MgHgS2 (R3m) by DFT-r2SCAN => effective e33 along the optimum direction 0.52 C/m2, longitudinal d_max 10.6 pC/N, highest shear-mode piezoelectric charge coefficient 19.9 pC/N, absolute hydrostatic piezoelectric constant dh 0.4 pC/N, largest longitudinal piezoelectric voltage constant 96.2 mV m/N, maximum k_t² 2.7 %
CoRhO3(01-12) (R3c), treated as non-magnetic by DFT-r2SCAN (remark: may be polar) => surface energy per unit area 1.68 J m-2
MnH2Cl6 (C2/c) by r2SCAN+U+rVV10 => hull distance 52 meV per atom, mass per unit volume 2.33 g/cm³
HfCoBC (P4/nmm) by DFT-r2SCAN => modulus of rigidity (G) 137 GPa, E-modulus 348 GPa, Poisson's coefficient ν 0.27, mass per unit volume 10.5 g/cm³, bulk modulus B 252 GPa, universal anisotropic index 0.24
Zn3Se2S (Cc), Se vacancy defect, Wyckoff site 4a, x = 0.38, y = 0.25, z = 0.63 by r2SCAN with HSE06 band edges (remark: further charges may be stable) => E_ZPL (electron capture, initial charge +1) 1.68 eV, reorganisation energy λ for electron capture by a centre of charge +1 1.17 eV, average vibrational quantum for electron capture by a centre of charge +1 12 meV, lower bound on the Huang–Rhys factor S for electron capture in charge state +1 97.5, classical barrier for electron capture by multiphonon emission at a center of charge +1 0.05 eV
Ti3Se4(010) (C2/m), 3.5 Å thick by DFT-HSE06 => surface ionization potential 4.93 eV
FeAuO4 (I41md), at 300 K by r2SCAN+U => cubic force at classical thermal amplitudes (% of harmonic) 14, percentage of the inverse lifetime of heat-carrying phonons due to four-phonon collisions 12, coherences' conductivity κC as a percentage of total lattice thermal conductivity 2
Pb5TeS4 (R-3m), neutral Pb vacancy defect, Pb-rich chemical potentials by r2SCAN+rVV10 => defect formation energy 1.75 eV
BeAl2Po4 (I-4) by r2SCAN shifted to the HSE06 gap+SOC => long-wavelength refractive index 3.21, ε∞ 10.3, refractive index at 589 nm 3.87, Δn(λ → ∞) 0.042, birefringence value (Δn) at λ = 589 nm 0.038, direct absorption onset at α = 1 μm⁻¹ 0.96 eV
La2O2(CO3) (C2/c), holes by HSE06+SOC => max. power factor/τ (T = 300 K) 13 ×10¹⁰ W/(m K² s), max. power factor/τ (T = 600 K) 24 ×10¹⁰ W/(m K² s), max. power factor/τ (T = 900 K) 27 ×10¹⁰ W/(m K² s)
Ba3HfGeO7 (I4mm) by DFT-r2SCAN => hole effective mass (harmonic mean over directions) 5.446 m0
Cr2NiIr9 (P4/mmm) by DFT-r2SCAN => plasma frequency ωp 6.09 eV, Fermi velocity vF (rms) 4.89 ×10⁵ m/s, ρ0λ product 7.12 ×10⁻¹⁶ Ω m², min. plasma freq. 5.08 eV, max. plasma freq. 6.54 eV, ρ0λ along the best axis 6.15 ×10⁻¹⁶ Ω m²
AgCuSe (silver copper selenide) (Cmcm) by DFT-r2SCAN => 4d orbital population per Ag atom (occupied states) 9.8, silver 4d band centre (filled states only, valence band top at zero) -4.75 eV, 3d orbital population per Cu atom (occupied states) 9.8, copper 3d band centre (filled states only, valence band top at zero) -2.78 eV, 4p orbital population per Se atom (occupied states) 4.9, selenium 4p band centre (filled states only, valence band top at zero) -4.42 eV
Cu2Si3 (P-3m1) by DFT-HSE06 (remark: doubtful: it includes the strain energy of another functional's geometry) => E_f 0.35 eV atom⁻¹
RbBiCdTe3 (P21/m) by r2SCAN+rVV10 => size of the Bi NMR quadrupolar coupling CQ 110 MHz, position of the highest-frequency peak in the bismuth NQR spectrum 18.3 MHz, principal EFG component Vzz at the Cd site -3.30 ×10²¹ V/m², asymmetry parameter η of the Cd EFG tensor 0.50
Co2AlSi2(0001) (P-3m1) by RPBE => RPBE ΔE_ads(*H) 0.011 eV, ΔE_ads(CO) at the RPBE level -0.60 eV, relative adsorption energy Ead(H) − Ead(CO) at the RPBE level 0.61 eV
Sc2MnAlC (P4/mmm) by DFT-r2SCAN => E_f -0.54 eV atom⁻¹
Li2S2O6·2H2O (Pnma) by r2SCAN+rVV10 => VB1–VB2 splitting 0.00 eV
glassy silicon-nitrogen-oxygen (40 at.% Si, 40 at.% N and 20 at.% O), S on the N site by DFT-HSE06 (remark: this method failed its lab check in oxides; a learned potential made the glass; the carrier often lies away from the defect; often metastable) => site-to-site spread (1σ) of the (+2/+1) transition level above the valence band maximum 0.28 eV
ReBr3 (trirhenium nonabromide) (R-3m) by r2SCAN+rVV10 => closest Re–Br contact distance 2.41 Å
MnPt2 (I4_1/amd) by DFT-r2SCAN => calculated Eg 0.00 eV
wurtzite aluminium nitride, C–Zn complex (C_N–Zn_Al) by DFT-HSE06 (remark: C_N–Zn_Al(+4) can rearrange into a lower defect; C_N–Zn_Al(+4) may not be converged; C_N–Zn_Al(+3) has rearranged away from the named sites) => (3+/4+) defect level above the top of the valence band 0.85 eV, (3+/4+) defect level below the bottom of the conduction band 4.75 eV
InGaSe3 (C2/m) by r2SCAN+rVV10 => hole DOS mass mdh 2.8 m0, effective valence band density of states (300 K) 1.1e+20 per cm³, VB1–VB2 splitting 0.27 eV
Mg2V5O8 (P4_2/mmc) by r2SCAN+U => mean atomic volume 10.0 Å³/atom
LiSnF5 (C2/c) by DFT-r2SCAN => hull distance 8 meV per atom, cohesive energy Ec 4.17 eV atom⁻¹, mass per unit volume 3.68 g/cm³, E_form (SOC) -2.848 eV atom⁻¹
MgZnSe2 (R3m) by DFT-r2SCAN => E_f -1.14 eV atom⁻¹
glassy aluminum magnesium boron oxynitride (Al0.68Mg0.23B0.09O1.206N0.119) by r2SCAN+rVV10 (remark: a learned potential made the glass) => dens. 2.96 g/cm³
InAlS2 (C2/c) by HSE06+SOC => Seebeck coefficient S of the undoped material in its most conductive direction at 600 K -195 uV/K, Seebeck coefficient S of the undoped material in its most conductive direction at 900 K -161 uV/K, S (undoped, second-best conducting axis, 600 K) -125 uV/K, S (undoped, second-best conducting axis, 900 K) -158 uV/K, thermopower S at 600 K (undoped, direction of third-highest electrical conductivity) -286 uV/K, thermopower S at 900 K (undoped, direction of third-highest electrical conductivity) -82 uV/K
KTaO3 (Cmmm), neutral Ta vacancy, 40-atom cell by DFT-HSE06 (remark: doubtful) => calculated widest DOS gap near the Fermi level EF 2.895 eV; vs measured: undoped KTaO3 (perovskite, Pm-3m): band gap = 3.5 eV
Ca2Zr3O8 (C2/m), F on the O site, Wyckoff position 4i (0.4, 0, 0.57) by r2SCAN with HSE06 band edges (remark: further charges may be stable) => full width at half maximum of the emission band at room temperature for hole capture at charge 0 0.69 eV
Ca2MgAu6 (P-3m1) by DFT-r2SCAN => plasma frequency ωp 4.93 eV, Fermi velocity vF (rms) 7.29 ×10⁵ m/s, ρ0λ product 16.4 ×10⁻¹⁶ Ω m², min. plasma freq. 3.54 eV, max. plasma freq. 5.49 eV, ρ0λ along the best axis 13.9 ×10⁻¹⁶ Ω m²
Bi2GeO5 (Cmc21), holes by HSE06+SOC => max. power factor/τ (T = 300 K) 9.4 ×10¹⁰ W/(m K² s), max. power factor/τ (T = 600 K) 22 ×10¹⁰ W/(m K² s), max. power factor/τ (T = 900 K) 27 ×10¹⁰ W/(m K² s)